Simulation summary

hybrid DFT (HSE06) predicts that MgLa₂ (space group No. 139) has a unit cell volume of 205.3 Å³ and a number of formula units Z of 2.

DFT (PBE) gives Ge₂SiN₄ (space group No. 122) a unit-cell volume of 310.0 Å³ and a number of formula units Z of 4.

DFT (r2SCAN) predicts that Sc₄Pt₇As₆ (space group No. 229) has a unit cell volume (34 atoms) of 581.4 Å³.

DFT (r2SCAN) predicts that CaLi₄Sb₂ (space group No. 166) has a unit cell volume (hexagonal axes, 21 atoms) of 458.8 Å³.